V12MnSn3 (space group Pmmm) | r2SCAN meta-GGA | mean Bader basin volume (V): 12.6 Å³ | mean Bader basin volume (Mn): 16.2 Å³ | mean Bader basin volume (Sn): 21.8 Å³
Ba2CuHgO4 (space group No. 123) | r2SCAN+U | mean Bader basin volume (Ba): 24.1 Å³ | mean Bader basin volume (Cu): 10.1 Å³ | mean Bader basin volume (Hg): 32.1 Å³ | mean Bader basin volume (O): 13.9 Å³
SrMgAg4Al2 (space group R-3m) | r2SCAN meta-GGA | mean Bader basin volume (Sr): 20.6 Å³ | mean Bader basin volume (Mg): 5.7 Å³ | mean Bader basin volume (Ag): 26.8 Å³ | mean Bader basin volume (Al): 15.7 Å³
V4Mn3Rh (space group P4/mmm) | r2SCAN meta-GGA | mean Bader basin volume (V): 11.2 Å³ | mean Bader basin volume (Mn): 14.6 Å³ | mean Bader basin volume (Rh): 19.8 Å³
Zr2AuZn (space group No. 38) | r2SCAN meta-GGA | mean Bader basin volume (Zr): 16.6 Å³ | mean Bader basin volume (Au): 25.8 Å³ | mean Bader basin volume (Zn): 19.2 Å³
La2TaNbN5 (space group No. 36) | r2SCAN meta-GGA | mean Bader basin volume (La): 18.2 Å³ | mean Bader basin volume (Ta): 11.2 Å³ | mean Bader basin volume (Nb): 10.9 Å³ | mean Bader basin volume (N): 13.6 Å³
HgZnO2 (space group Pna21) | r2SCAN meta-GGA | mean Bader basin volume (Hg): 23.3 Å³ | mean Bader basin volume (Zn): 11.1 Å³ | mean Bader basin volume (O): 14.5 Å³
MgNiP (space group No. 129) | r2SCAN meta-GGA | mean Bader basin volume (Mg): 5.7 Å³ | mean Bader basin volume (Ni): 12.1 Å³ | mean Bader basin volume (P): 24.1 Å³
TlSr2YCu2O7 (space group P4/mmm) | r2SCAN+U | mean Bader basin volume (Tl): 18.7 Å³ | mean Bader basin volume (Sr): 16.3 Å³ | mean Bader basin volume (Y): 11.7 Å³ | mean Bader basin volume (Cu): 9.3 Å³ | mean Bader basin volume (O): 13.1 Å³
K2TlAs (space group Pbcm) | r2SCAN+rVV10 | mean Bader basin volume (K): 23.1 Å³ | mean Bader basin volume (Tl): 37.6 Å³ | mean Bader basin volume (As): 44.8 Å³
Ta2PtC (space group No. 166) | r2SCAN meta-GGA | mean Bader basin volume (Ta): 12.3 Å³ | mean Bader basin volume (Pt): 21.2 Å³ | mean Bader basin volume (C): 10.8 Å³
AlVO4 (space group No. 63) | r2SCAN meta-GGA | mean Bader basin volume (Al): 3.3 Å³ | mean Bader basin volume (V): 7.4 Å³ | mean Bader basin volume (O): 13.5 Å³
Rh5IrPt2 (space group No. 139) | r2SCAN meta-GGA | mean Bader basin volume (Rh): 13.3 Å³ | mean Bader basin volume (Ir): 15.1 Å³ | mean Bader basin volume (Pt): 15.8 Å³
TlCeHgSe3 (space group Cmcm) | r2SCAN+rVV10 | mean Bader basin volume (Tl): 30.4 Å³ | mean Bader basin volume (Ce): 20.9 Å³ | mean Bader basin volume (Hg): 23.6 Å³ | mean Bader basin volume (Se): 32.9 Å³
Ba2CeHgSe5 (space group Cmc21) | r2SCAN+rVV10 | mean Bader basin volume (Ba): 27.1 Å³ | mean Bader basin volume (Ce): 19.8 Å³ | mean Bader basin volume (Hg): 25.5 Å³ | mean Bader basin volume (Se): 33.8 Å³
Y2IrPtGa4 (space group No. 38) | r2SCAN meta-GGA | mean Bader basin volume (Y): 15.0 Å³ | mean Bader basin volume (Ir): 24.7 Å³ | mean Bader basin volume (Pt): 24.5 Å³ | mean Bader basin volume (Ga): 16.8 Å³
BaPtSi (space group P213) | r2SCAN meta-GGA | mean Bader basin volume (Ba): 26.4 Å³ | mean Bader basin volume (Pt): 30.3 Å³ | mean Bader basin volume (Si): 17.8 Å³
BaIn (space group No. 63) | r2SCAN meta-GGA | mean Bader basin volume (Ba): 31.3 Å³ | mean Bader basin volume (In): 41.7 Å³
BiMg30NiO32 (space group No. 47) | r2SCAN+U | mean Bader basin volume (Bi): 15.0 Å³ | mean Bader basin volume (Mg): 4.5 Å³ | mean Bader basin volume (Ni): 10.8 Å³ | mean Bader basin volume (O): 14.2 Å³
Rb2HgZr3O8 (space group R3m) | r2SCAN meta-GGA | mean Bader basin volume (Rb): 27.6 Å³ | mean Bader basin volume (Hg): 24.1 Å³ | mean Bader basin volume (Zr): 10.5 Å³ | mean Bader basin volume (O): 16.4 Å³
Pd12AgSn3 (space group No. 123) | r2SCAN meta-GGA | mean Bader basin volume (Pd): 16.1 Å³ | mean Bader basin volume (Ag): 15.3 Å³ | mean Bader basin volume (Sn): 15.4 Å³
ZrCu3Zn9 (space group No. 12) | r2SCAN meta-GGA | mean Bader basin volume (Zr): 15.8 Å³ | mean Bader basin volume (Cu): 13.0 Å³ | mean Bader basin volume (Zn): 14.0 Å³
Sm5Rh4 (space group No. 62) | r2SCAN meta-GGA | mean Bader basin volume (Sm): 19.5 Å³ | mean Bader basin volume (Rh): 27.4 Å³
Ti2Mn4Ga3C3 (space group No. 15) | r2SCAN meta-GGA | mean Bader basin volume (Ti): 9.4 Å³ | mean Bader basin volume (Mn): 10.2 Å³ | mean Bader basin volume (Ga): 17.6 Å³ | mean Bader basin volume (C): 10.6 Å³